According to PBEsol, bct Sn (I4/mmm) has a unit cell volume (2 atoms) of 52.41 Å³ and a volume per atom of 26.21 Å³.
At the r2SCAN+D4 level, Ho(NO3)3 (P21/c) shows a unit cell volume of 636.0 Å³ and a number of formula units Z of 4.
According to PBEsol, GdPd2Al3 (P6/mmm) has a unit cell volume (Z = 1) of 104.1 Å³ and a volume per atom of 17.35 Å³.
At the r2SCAN+rVV10 level, CoRh2S4 (C2/m) shows a unit cell volume of 629.2 Å³ and a number of formula units Z of 6.
According to rev-vdW-DF2, AuSi6F5 (Cmcm) has a unit cell volume (48 atoms) of 1067 Å³ and a volume per atom of 22.22 Å³.
According to r2SCANh, TlAgZn14S16 (Imm2) has a unit cell volume (Z = 2) of 1297 Å³.
According to r²SCAN, TbCu4In (F-43m) has a unit cell volume (24 atoms) of 369.8 Å³.
At the SCAN level, Mg4HfSiO8 (C2/m) shows a unit cell volume (28 atoms) of 295.0 Å³ and a volume per atom of 10.53 Å³.
According to SevenNet-l3i5 (machine-learned potential), ErLi2Au3 (P4/mmm) (remark: not the ground state) has a unit cell volume (Z = 1) of 111.6 Å³.
At the SevenNet-0 (machine-learned potential) level, Na2MnZnAs2 (P-4m2) shows a unit cell volume of 125.1 Å³ and a number of atoms in the cell of 6.
According to PET-OMat-S (machine-learned potential), Ta2Hf3CrN6 (C2/m) has a unit cell volume (Z = 2) of 267.8 Å³ and a volume per atom of 11.16 Å³.
According to r²SCAN, MgAu2S2 (I-42d) has a unit cell volume of 459.2 Å³, a number of atoms in the cell of 20 and a volume per atom of 22.96 Å³.
At the r²SCAN level, MnSc2VO6 (R3) shows a unit cell volume (hexagonal axes, Z = 3) of 330.3 Å³ and a volume per atom of 11.01 Å³.
At the GFN1-xTB (tight binding) level, Ga3AlO6 (Cm) shows a unit cell volume of 221.1 Å³, a number of formula units Z of 2 and a volume per atom of 11.06 Å³.
At the MACE-MPA-0 (machine-learned potential) level, wurtzite indium(III) arsenide shows a unit cell volume of 118.9 Å³ and a number of formula units Z of 2.
At the PET-OMAD-S (machine-learned potential) level, W2Mo3 (C2/m) shows a unit cell volume of 154.9 Å³ and a number of formula units Z of 2.
According to rVV10, TiTa2SnS8 (P2/m) has a unit cell volume of 255.5 Å³ and a number of atoms in the cell of 12.
At the PBE+D3(BJ) level, SO6I2 (C2/c) shows a unit cell volume (Z = 4) of 593.4 Å³.
At the r2SCAN+rVV10 level, Tl4ZnCl6 (Pmn21) shows a unit cell volume of 620.8 Å³ and a number of formula units Z of 2.
According to r²SCAN, Ag2NbO3 (P-3) has a unit cell volume of 351.4 Å³, a number of formula units Z of 4 and a volume per atom of 14.64 Å³.
According to MS-B86bl, PdAlSn (F-43m) has a unit cell volume (12 atoms) of 234.2 Å³.
According to rVV10, HfZrSe4 (C2/m) has a unit cell volume of 310.8 Å³, a number of formula units Z of 2 and a volume per atom of 25.90 Å³.
According to r²SCAN, LiPt8Cu15 (Fmmm) has a unit cell volume of 1231 Å³, a number of atoms in the cell of 96 and a volume per atom of 12.82 Å³.
At the LDA level, HfTaC2 (P4/mmm) shows a unit cell volume (Z = 1) of 45.07 Å³.
According to r²SCAN, Ti3Ni3Rh (P63/m) has a unit cell volume of 185.9 Å³ and a number of formula units Z of 2.
According to r2SCAN+rVV10, ordered Hf0.75Zr0.25O2 (Amm2) has a unit cell volume (24 atoms) of 264.9 Å³ and a volume per atom of 11.04 Å³.
At the PBE+U level, Cu3LaAl2O6 (C2/m) shows a unit cell volume (Z = 2) of 304.3 Å³.
At the SevenNet-l3i5 (machine-learned potential) level, PbCd2S3 (Cmmm) shows a unit cell volume (Z = 2) of 310.5 Å³.
According to rSCAN, zinc-blende boron monophosphide (F-43m) has a unit cell volume (8 atoms) of 93.07 Å³.
According to r2SCAN+SOC, Nb5W3 (Cmmm) has a unit cell volume (16 atoms) of 272.9 Å³ and a volume per atom of 17.05 Å³.
At the r²SCAN level, Pb2Pd2O7 (Fd-3m) shows a unit cell volume of 1098 Å³ and a number of formula units Z of 8.
According to PET-OMat-S (machine-learned potential), ordered Hf0.5Zr0.5O2 (Cmmm) has a unit cell volume of 154.7 Å³ and a number of atoms in the cell of 12.